Simulation summary

K2PtBr4 (P4/mmm, tetragonal) was studied in r2SCAN, where its unit-cell volume (Z = 1) equals 238.1 Å³.
SrAl2SnO6 (R-3, rhombohedral) was studied in MACE-MPA-0+D3(BJ) (machine-learned potential), where its unit-cell volume (hexagonal axes) equals 405.8 Å³ and its number of atoms in the cell equals 30.
Hf2ZrSnO8 (R3m, rhombohedral) was studied in r2SCAN, where its unit-cell volume (hexagonal axes, Z = 3) equals 391.1 Å³ and its volume per atom equals 10.86 Å³.
NbRhAl2 (P4/mmm) was studied in PET-OMAD-S (machine-learned potential), where its unit-cell volume (4 atoms) equals 59.04 Å³ and its volume per atom equals 14.76 Å³.
Within LDA, LaPTe3 (P21/m) is found to have a unit-cell volume (10 atoms) of 283.6 Å³.
Within r2SCAN, Li2Ba3Fe4As6 (Fmmm, orthorhombic) is found to have a unit-cell volume of 1336 Å³ and a number of formula units Z of 4.
Within PBE, In2Mn5C3 (R-3m, rhombohedral) is found to have a unit-cell volume (hexagonal axes, 30 atoms) of 357.6 Å³.
BaCaPb (Pnma, orthorhombic) was studied in r2SCAN, where its unit-cell volume equals 467.1 Å³, its number of atoms in the cell equals 12 and its volume per atom equals 38.92 Å³.